CaRu2BGe2 (space group P4/mmm), Cu substituting for Ru, 1 in 8 | DFT-r2SCAN | electronic density of states near the Fermi level (within about 0.4 eV): 0.340 states/eV per atom
YPdRuO5 (space group C2/m, no. 12) | DFT-r2SCAN | mean atomic volume: 14.2 Å³/atom
Bi2Si2O7 (space group C2/m), self-trapped electron | DFT-r2SCAN | E_c − E_t: 2.34 eV | energy cost of the lattice distortion: 1.84 eV
La2C2F (space group C2/c, no. 15) | DFT-r2SCAN | elastic modulus c46: 0.3 GPa
Y2RuCo3 (space group R-3m, no. 166), same cell size and shape as Sc2RuCo3 | DFT-r2SCAN | frequency of the lowest Γ-point optical mode (negative values denote imaginary frequencies): 131.9 1/cm
Cu2ZnSnSeTe3 (space group Cm, no. 8), +3% equibiaxial strain in (001) | DFT-HSE06 (remark: doubtful) | calculated min. direct gap: 0.438 eV
CH6Br3CaP (space group P1) | r2SCAN+rVV10 | average Bader volume per Ca atom: 13.6 Å^3 | average Bader volume per C atom: 13.6 Å^3 | average Bader volume per P atom: 8.5 Å^3 | average Bader volume per H atom: 7.9 Å^3 | average Bader volume per Br atom: 41.9 Å^3
SrPt2In2 (space group P2_1/m, no. 11), Sr-site La, 12.5% La doping | SOGGA11 | electronic density of states near the Fermi level (within about 0.4 eV): 0.486 states/eV per atom
P6_3/mmc BN(0001) deposited on F-43m AlP(110) | r2SCAN+rVV10 with HSE06 band edges | valence band discontinuity ΔE_v (positive if higher in BN): -0.84 eV | conduction band discontinuity ΔE_c (positive if higher in BN): 2.41 eV
NdBi2O4I (space group P4/mmm, no. 123), negative charge carriers (e⁻) | r2SCAN + SOC | maximum S²σ/τ at 300 K: 2.4 ×10¹⁰ W/(m K² s) | maximum S²σ/τ at 600 K: 6.1 ×10¹⁰ W/(m K² s) | maximum S²σ/τ at 900 K: 9.8 ×10¹⁰ W/(m K² s)
tetragonal sodium alanate | DFT-r2SCAN | B_0: 21 GPa
Y4ZrN5 (space group I4/m, no. 87) | DFT-PBEsol | elastic modulus C33: 396.0 GPa | elastic modulus C44: 132.3 GPa | Poisson's ratio (Voigt–Reuss–Hill average): 0.203 | polycrystalline P-wave velocity: 7.755 km s⁻¹ | transverse acoustic velocity v_T in polycrystalline form: 4.735 km s⁻¹ | elastic Debye temperature θ_D: 651.2 K
MgCu2Si2 (space group I4/mmm) | DFT-r2SCAN | shortest Si–Si bond length: 2.29 Å | shortest Cu–Si bond length: 2.36 Å | shortest Mg–Si bond length: 2.95 Å
Cs3KZn2Br8 (space group P-3m1, no. 164) | r2SCAN+rVV10 | average Bader volume per Cs atom: 42.2 Å^3 | average Bader volume per K atom: 19.4 Å^3 | average Bader volume per Zn atom: 13.6 Å^3 | average Bader volume per Br atom: 44.1 Å^3
La8AgGa2 (space group C2/m, no. 12) | DFT-r2SCAN | worst-axis ρ_0λ: 37.2 ×10⁻¹⁶ Ω m²
NaLa2FeO6 (space group R-3, no. 148), La-site Sr, site fraction 1/6 | DFT-PBEsol | total spin magnetic moment of the cell: 10 Bohr magnetons | maximum local spin moment: 2.252 Bohr magnetons
manganese carbodiimide (MnCN2) (space group R-3m, no. 166), temperature: 300 | Boltzmann equation in r2SCAN | average phonon broadening relative to mode frequency at 300 K from the BTE with the r2SCAN functional: 2.40 % | Wigner coherence term as a fraction of the total lattice thermal conductivity at 300 K (r2SCAN, Boltzmann transport): 4.00 %
CsTl2AcCl6 (space group R3, no. 146) | r2SCAN+rVV10 | hole effective mass m_h* in the (001) plane: 2.2 m_0 | m_h* (∥ c): 5.4 m_0
VScO3 (space group P6_3/mmc, no. 194) | MACE-MPA-0 (machine-learned potential) | Hill shear modulus: 42.49 GPa | E_Hill: 116.8 GPa | elastic modulus C11: 221.5 GPa | elastic modulus C12: 180.1 GPa | elastic modulus C13: 89.84 GPa | elastic modulus C33: 246.6 GPa
KNaTiBr6 (space group P312, no. 149) | r2SCAN+rVV10 | shortest Ti–Br bond length: 2.52 Å | shortest Na–Br bond length: 2.89 Å | shortest K–Br bond length: 3.22 Å
ThP (space group Fm-3m) | DFT-r2SCAN | ω_p: 5.7 eV | rms electron speed at E_F: 0.68 ×10⁶ m/s | DOS at E_F summed over both spin channels: 0.68 per eV per atom | dimensionless electron–phonon coupling (EPC) strength λ: 0.37 | transport e-ph coupling strength (λ_tr): 0.43 | median phonon energy weighted by α_tr²F(ω)/ω: 12 meV
CsPt2Se3 (space group R-3m, no. 166), mobile holes (h⁺) | r2SCAN + SOC (remark: The undoped crystal's own electrons and holes change the coefficient by 10 μV/K or more up to 10¹⁹ per cm³ at 900 K, and the second set's often at heavier doping and lower temperature too. Those values, of which some even have their sign reversed, hang on the gap, and on giving electrons and holes the same relaxation time. r2SCAN usually makes a gap too narrow. HSE06 gives these bands a gap of 1.59 eV) | S at carrier concentration 1e+18 cm⁻³ and T = 600 K: 731 μV K⁻¹ | S at carrier concentration 1e+19 cm⁻³ and T = 600 K: 534 μV K⁻¹ | S at carrier concentration 1e+20 cm⁻³ and T = 600 K: 337 μV K⁻¹ | S at carrier concentration 1e+21 cm⁻³ and T = 600 K: 153 μV K⁻¹
CaY2GeC (space group P4/mmm, no. 123) | DFT-r2SCAN | reflectivity (450 nm): 39 % | reflectivity (550 nm): 41 % | reflectivity (633 nm): 42 % | reflectivity (650 nm): 42 %
La2MoTe3O12 (space group Pnma, no. 62) | DFT-r2SCAN | ε_∞: 3.86 | ionic contribution to the dielectric constant: 8.19 | index of refraction (n): 1.97 | refractive index anisotropy (Δn): 0.049 | electronic zero-frequency reflectivity R(0): 0.106 | α_el: 34.3 Å³ per formula unit
CsSb2S4 (space group P-1, no. 2), at 300 kelvin | r2SCAN+rVV10 | lattice contribution to the thermal conductivity parallel to a: 0.75 W/(m·K) | LTC along the b-axis: 1.4 W/(m·K) | c-axis lattice thermal conductivity: 0.83 W/(m·K)
SrAg2SiF8 (space group P2/m, no. 10) | DFT-r2SCAN | EFG V_zz (Si): -1.34 ×10²¹ V/m² | EFG asymmetry parameter η at the Si site: 0.64
Cs2AsTe3 (space group P2_1/c, no. 14) | r2SCAN+rVV10 | effective mass of electrons normal to the (100) plane: 0.40 m_0 | effective mass of electrons along the crystallographic b axis: 0.84 m_0 | electron m* (∥ c): 13 m_0
Y2Mg3Ag2 (space group C2/m, no. 12) | DFT-r2SCAN | Y-4d N(E_F) per eV per Y atom: 1.32 | Ag-4d N(E_F) per eV per Ag atom: 0.048
AcNiZn2 (space group Cmcm) | DFT-r2SCAN | worst-axis ρ_0λ: 27.6 ×10⁻¹⁶ Ω m²
Zr4Pd5In (space group P4/mmm, no. 123), [110] axis strained uniaxially by +2% | DFT-HSE06 | electronic density of states near the Fermi level (within about 0.2 eV): 0.659 states/eV per atom | strain energy: 2.265 meV atom⁻¹ | uniaxial stress (tension positive): 2.042 GPa
Y2In3 (space group Fdd2, no. 43) | DFT-r2SCAN | net magnetization: 0.00 μB per atom
yttrium(III) selenide (Y2Se3) (space group Fddd, no. 70) | HSE06 + SOC | Seebeck tensor component S_aa at 900 K without doping: -414 μV K⁻¹ | intrinsic Seebeck coefficient along the b axis at 900 K: -410 μV K⁻¹ | undoped c-axis Seebeck coefficient at 900 K: -345 μV K⁻¹